With r²SCAN+rVV10, we obtain for Cs1 Lu1 O2 (R-3m) a net magnetic moment per f.u. of 0.00 μ_B. With r²SCAN+rVV10, we obtain for C18H28CuN6O10 (P-1) a net magnetic moment per f.u. of 1.00 μ_B. With r²SCANh, we obtain for Ca5 Cu6 Na1 P5 Te1 (Cm) a net magnetic moment per f.u. of 0.00 μ_B. Calculations on Ge1 Mn1 Zr1 (Pnma) with r²SCAN+rVV10 yield a net magnetic moment per f.u. of 0.00 μ_B. With r2SCAN meta-GGA, we obtain for ZrNb3 (Pm-3n) a net magnetic moment per f.u. of 0.00 μ_B. Calculations on H2 O6 Ti1 V2 (Pnma) with r²SCAN+U yield a net magnetic moment per f.u. of 0.00 μ_B. Calculations on Sr2CuTeO6 (I4/m) with HSE06 hybrid DFT yield a net magnetic moment per f.u. of 0.00 μ_B. With r2SCAN meta-GGA, we obtain for Al1 Cu2 In3 (P4/mmm) a net magnetic moment per f.u. of 0.00 μ_B. Calculations on Ag1 Bi3 (Cmcm) with rev-vdW-DF2 yield a net magnetic moment per f.u. of 0.00 μ_B. Calculations on brucite Mg(OH)2 (P-3m1) with r²SCAN+D3 yield a net magnetic moment per f.u. of 0.00 μ_B. With r2SCAN meta-GGA, we obtain for LiMg6Ga (Amm2) a net magnetic moment per f.u. of 0.00 μ_B. With r2SCAN meta-GGA, we obtain for C5 Hf4 Ti1 (R-3m) a net magnetic moment per f.u. of 0.00 μ_B. With r2SCAN meta-GGA, we obtain for B2 YbRh a net magnetic moment per f.u. of 0.6 μ_B. Calculations on BiScSe (Pnma) with r2SCAN meta-GGA yield a net magnetic moment per f.u. of 0.00 μ_B. With r²SCAN+rVV10, we obtain for Cr2 Na3 Pa1 Te6 (C2/m) a net magnetic moment per f.u. of 8.00 μ_B. Calculations on N2 Pr1 Ti1 (Pmmn) with r2SCAN meta-GGA (remark: 4f moments left out) yield a net magnetic moment per f.u. of 0.00 μ_B. Calculations on Fe12 P7 Zr2 (P-6) with r2SCAN meta-GGA (remark: the magnetic order is undecided) yield a net magnetic moment per f.u. of 0.00 μ_B. With r²SCAN+rVV10, we obtain for ZnTiN2 (Pmc21) a net magnetic moment per f.u. of 0.00 μ_B. Calculations on B2 Mo1 O6 Sn1 (R-3) with GGA-PBEsol (remark: another spin order may be lower) yield a net magnetic moment per f.u. of 2.0 μ_B. Calculations on Ni3 Zn1 (I4/mmm) with OFR2 yield a net magnetic moment per f.u. of 1.27 μ_B. With r2SCAN meta-GGA, we obtain for Y5Co2Ge (I4/mcm) a net magnetic moment per f.u. of 0.00 μ_B. With PBE0, we obtain for C1 N1 Na1 O1 (R3m) a net magnetic moment per f.u. of 0.00 μ_B. With r2SCAN meta-GGA, we obtain for C1 Ga3 N3 Si1 (Pm) a net magnetic moment per f.u. of 0.00 μ_B. Calculations on Cr1 P1 Pt6 (P4/mmm) with rSCAN (remark: another spin order may be lower) yield a net magnetic moment per f.u. of 4.15 μ_B.